Calculated properties

tetragonal AlKTe₂ [I4/mcm] | PET-OMAD-S+D3(BJ) (machine-learned potential) | unit cell volume (16 atoms) 459.0 Å³ | volume per atom 28.69 Å³
monoclinic rubidium molybdate | r2SCAN+rVV10 | unit cell volume (28 atoms) 548.2 Å³
V4Ta [R-3m] | r2SCAN+SOC | unit cell volume (hexagonal axes) 213.6 Å³ | number of formula units Z 3 | volume per atom 14.24 Å³
Mo5FeB2 [I4/mcm] | r2SCAN meta-GGA | unit cell volume (32 atoms) 401.9 Å³
triclinic TlKGeTe₃ [P1̄] | r2SCAN+rVV10 | unit cell volume 424.2 Å³ | number of formula units Z 2
rhombohedral Ge₅SSe₂Te₂ [R3̄m] | r2SCAN meta-GGA | unit cell volume (hexagonal axes) 699.9 Å³ | number of formula units Z 3
monoclinic cadmium cyanamide (CdCN₂) [C2/m] | DFT (PBEsol) | unit cell volume (8 atoms) 104.9 Å³
monoclinic Sn₅Cu₆ | optB88-vdW | unit cell volume 811.8 Å³ | number of atoms in the cell 44
orthorhombic VSrNO₂ [Ima2] | DFT (PBEsol) | unit cell volume (20 atoms) 229.3 Å³
orthorhombic Ti₄La₂CaCs₂O₁₃ [Cmc2₁] | r2SCAN meta-GGA | unit cell volume 1221 Å³ | number of formula units Z 4
monoclinic InSb₃S₂Te₄ [Pm] | HSE06+D3 (remark: doubtful: the cells may differ in a second way, such as a distortion that only some of them made, so their differences needn't come from the stated change) | unit cell volume 302.3 Å³ | number of formula units Z 1 | volume per atom 30.23 Å³
trigonal PtTeSe [P3m1] | r2SCAN+D4 | unit cell volume 68.43 Å³ | number of atoms in the cell 3